DFT results

r2SCAN run on La2YAg2 (space group P4/mbm) finished: E_hull = 42 meV/atom, cohesive energy = 3.74 eV per atom, N(EF) = 1.15 per eV per atom, band-structure Sommerfeld coefficient γ_band = 13.55 mJ/(mol K²), density = 6.63 g/cm3